Calculated properties

1. SrIrPd (space group Imma): AM05 (remark: doubtful: it includes the strain energy of another functional's geometry) formation enthalpy -0.33 eV atom⁻¹
2. trigonal PtPd2Ag3 (space group #164): r2SCAN meta-GGA (remark: doubtful) near-Fermi-level density of states (DOS, window half-width ≈ 0.4 eV) 0.570 states/eV per atom
3. monoclinic Cu2NiWS5 (space group #11): HSE06+D3 volume per atom 15.6 A^3/atom
4. Cu2SeBr (space group I-42d): HSE06 hybrid DFT maximum local magnetic moment 0.26 Bohr magnetons, saturation magnetisation μ_0M_s 0.13 T
5. cubic Rb2AgNiF6 (space group #225): PBEsol+DMFT maximum PM-phase persistent d-shell moment 1.780 Bohr magnetons, maximum equal-time d-shell moment 1.871 Bohr magnetons
6. L12 CrPt3 (space group Pm-3m), +3% biaxial strain in the (110) plane: GGA-PBEsol ρ_calc 17.69 g/cm³, mean nearest-neighbour distance 2.675 Å, shortest Pt–X distance (X in the first shell) 2.675 Å, distance from Pt to its farthest first-shell neighbor 2.811 Å, out-of-plane strain normal to (110) -1.976 %
7. monoclinic Fr2PuO2Br4 (space group #14): r2SCAN+U E above hull 89 meV/atom, ρ_calc 5.37 g/cm³
8. rhombohedral LuSF (space group #166), electrons: HSE06+SOC maximum PF/τ at 300 K 12 ×10¹⁰ W/(m K² s), maximum PF/τ at 600 K 32 ×10¹⁰ W/(m K² s), maximum PF/τ at 900 K 56 ×10¹⁰ W/(m K² s)
9. monoclinic NiIrGe2 (space group #11): r2SCAN meta-GGA real part ε1 of the complex permittivity for 633 nm light 6.9, imaginary dielectric function ε2(633 nm) 18
10. monoclinic FeNiPt8 (space group #10): r2SCAN meta-GGA magnetic moment 0.59 μB per atom
11. tetragonal CuInS2 (110)/tetragonal AlInP2 (100) [zincblende (110)]: r2SCAN+rVV10 interface separation energy 1.73 J/m2, minimum atom–atom distance between film and substrate 2.27 Å, interface dipole barrier -0.117 eV
12. InBiS (space group C2/m), sheet, 5 layers: r2SCAN+D3(BJ)+SOC CBM effective mass 0.15 mₑ
13. ThCr2Si2-type BaRh2As2: r2SCAN meta-GGA (remark: without LO-TO splitting) highest-frequency Γ mode without LO–TO splitting 244 cm^-1
14. tetragonal K2TaCl6 (space group #139): r2SCAN+rVV10 E above hull 7 meV/atom, E_coh 3.96 eV atom⁻¹, ρ_calc 3.32 g/cm³, DFT+SOC formation energy -1.952 eV atom⁻¹ [lab value: K2TaCl6 (phase not stated): density 3.017 g/cm³, formation enthalpy -1648 kJ/mol (single crystal, 298 K)]
15. tetragonal MnCo5Ga2 (space group #139): r2SCAN meta-GGA Vzz at the Mn nucleus 1.07 ×10²¹ V/m², quadrupole asymmetry parameter for manganese 0.00, Mn quadrupolar coupling constant CQ (absolute value) 8.52 MHz, highest NQR transition frequency for Mn 2.55 MHz, Vzz at the Ga nucleus -2.54 ×10²¹ V/m², quadrupole asymmetry parameter for gallium 0.00
16. orthorhombic Ca2Ag3Ge (space group #69): r2SCAN meta-GGA real part ε1 of the complex permittivity for 633 nm light -8.2, imaginary dielectric function ε2(633 nm) 11
17. orthorhombic Sc2IrSi (space group #38): r2SCAN meta-GGA average Bader charge of Sc 1.58 e, average Bader charge of Ir -2.38 e, average Bader charge of Si -0.78 e
18. C12H9ClN4Pt (space group C2/c): r2SCAN+rVV10 volume per atom 10.6 A^3/atom
19. tetragonal Pd3PtCu4 (space group #123): r2SCAN meta-GGA absorption cross section per unit volume of a small sphere in water from 400 to 700 nm 19 μm²/μm³, absorption cross section per unit volume of a small sphere in water from 700 to 1350 nm 4.6 μm²/μm³
20. KLiZrCl6 (space group P-31c): r2SCAN+rVV10 shifted to the HSE06 gap static index of refraction (electronic only) 1.74, ion-clamped dielectric constant 3.02, index of refraction at 589 nm 1.77, Δn (long-wavelength limit) 0.005, birefringence at 589 nm 0.006, Abbe no. 28
21. triclinic Ca2ZrTiGe2O10 (space group #2): r2SCAN meta-GGA ρ_calc 4.30 g/cm³, signed distance to the hull of all other phases (positive above) 6 meV/atom, E_coh 6.06 eV atom⁻¹
22. tetragonal YCo2Si2 (space group #139): r2SCAN meta-GGA calculated band gap 0.00 eV
23. monoclinic YPuO5 (space group #15): r2SCAN meta-GGA calculated band gap 1.74 eV
24. tetragonal InAlP2 (space group #115), P = 2 GPa: r2SCAN meta-GGA lowest zone-centre optic mode frequency (negative when imaginary) 61.74 cm^-1